Calculated properties

fcc rhodium by DFT-r2SCAN → density 12.45 g/cm³, energy above competing phases 1 meV/atom, cohesive energy 5.42 eV/atom, states at Fermi level 1.24 per eV per atom [experimental value: density 12.45 g/cm³ (fcc), cohesive energy 5.98 eV per atom (heat of sublimation)]
Y2InGaC2O2 (space group P3m1), 1 + 1 superlattice by MACE-MPA-0 (machine-learned potential) → elastic Debye temperature 407.1 K
monoclinic Pd2Ni2Ti2HfAs4 (space group No. 6) by HSE06 + spin-orbit coupling → undoped conductivity over relaxation time (best conducting, 300 K) 23 ×10¹⁸ per Ω m s, undoped conductivity over relaxation time (best conducting, 600 K) 27 ×10¹⁸ per Ω m s, undoped conductivity over relaxation time (best conducting, 900 K) 33 ×10¹⁸ per Ω m s, undoped conductivity over relaxation time (second, 300 K) 12 ×10¹⁸ per Ω m s, undoped conductivity over relaxation time (second, 600 K) 15 ×10¹⁸ per Ω m s, undoped conductivity over relaxation time (second, 900 K) 19 ×10¹⁸ per Ω m s
Ca2FeTaO6 (space group P21/c) by r²SCAN+U and HSE06 → highest polar longitudinal frequency 755 cm-1
Zr13S24 (space group P-1), (110) surface, ending in 12 S over 12 Zr by DFT-r2SCAN → work function 5.27 eV
trigonal Ga2Zn2CaBa (space group No. 164) by DFT-r2SCAN → elastic constant (C11) 111 GPa, elastic constant (C12) 22.4 GPa, elastic constant (C13) 19.1 GPa, elastic constant (C33) 76.0 GPa, elastic constant (C44) 24.2 GPa, elastic constant (C14) 0.4 GPa
monoclinic In3PdNa4O8 (space group No. 12) by DFT-r2SCAN → mean electron effective mass 1.60 electron masses
orthorhombic Ni6MoTi (space group No. 25) by DFT-r2SCAN → interband ε2 (0.5 eV) 46, interband ε2 (0.75 eV) 48, interband ε2 (1 eV) 44, interband ε2 (1.25 eV) 42, interband ε2 (1.5 eV) 41, interband ε2 (2 eV) 37
monoclinic ZnYbTlCl7 (space group No. 8) by DFT-r2SCAN (remark: the magnetic order is undecided) → net magnetic moment 0.00 μB per atom
orthorhombic Ba5TeSe4 (space group No. 71), for T = 300 K by r²SCAN+rVV10 → lattice thermal conductivity (a) 5.4 W/(m K), lattice thermal conductivity (b) 5.3 W/(m K), lattice thermal conductivity (c) 3.9 W/(m K)
trigonal Zn2CaP2 (space group No. 164), holes by r²SCAN + spin-orbit coupling (remark: The undoped crystal's own electrons and holes change the coefficient by 10 μV/K or more up to 10¹⁸ per cm³ at 900 K, and the second set's often at heavier doping and lower temperature too. Those values hang on the gap, and on giving electrons and holes the same relaxation time. r2SCAN usually makes a gap too narrow. HSE06 gives these bands a gap of 1.51 eV) → Seebeck coefficient at 900 K (doping 1e+18 per cm³) 602 μV/K, Seebeck coefficient at 900 K (doping 1e+19 per cm³) 428 μV/K, Seebeck coefficient at 900 K (doping 1e+20 per cm³) 240 μV/K, Seebeck coefficient at 900 K (doping 1e+21 per cm³) 90 μV/K
UCmO4 (space group R-3m) by r²SCAN+U → mean electron effective mass 8.30 electron masses
rhombohedral Bi3YO6 (space group No. 148) by DFT-HSE06 → formation energy -1.70 eV per atom
hexagonal CuAgCs2Te2 (space group No. 187) by DFT (LDA) → computed band gap 0.24 eV
Bi(0001) coating on CaMoO4(001) (scheelite structure) by r²SCAN+rVV10 with HSE06 band edges → electron barrier 0.75 eV
rhombohedral RhScH6 (space group No. 166) by mTASK → computed smallest direct gap 1.835 eV
Ir alloyed with Na (T = 700 K) by DFT-r2SCAN → free energy of segregation to grain boundaries -0.777 eV, segregation energy at the deepest site -1.098 eV, volume added per dissolved atom 1.070 Å³
orthorhombic CuBaF5 (space group No. 74) by DFT-r2SCAN → quadrupole coupling size (Cu) 40.7 MHz, highest NQR line (Cu) 20.4 MHz
monoclinic Ga4SiGe3P4 (space group No. 8) by PET-MAD-S 1.6 (machine-learned potential) (remark: without LO-TO splitting) → highest zone-center phonon frequency 401 cm⁻¹
double perovskite ScBa2SbO6, Sc(Sb), growth conditions most conducive to defect formation by r²SCAN with HSE06 band edges → formation energy with Fermi level in mid gap -1.50 eV
RbInP2Se6 (space group P-1) by r²SCAN+rVV10 → electrons per atom (filled shells, Se 4p) 4.5, band centre from the valence band top (filled shells, Se 4p) -2.21 eV
orthorhombic Ru2Si (space group No. 62) by isotropic Eliashberg theory in r²SCAN → superconducting temperature by isotropic Eliashberg theory 0.8 K
Ni3IrPt4 (space group I4/mmm) by DFT-r2SCAN → net magnetic moment 0.48 μB per atom
trigonal V2SnBaO8 (space group No. 164), using the BaTiV2O8 cell parameters by HSE12 → computed smallest direct gap 5.531 eV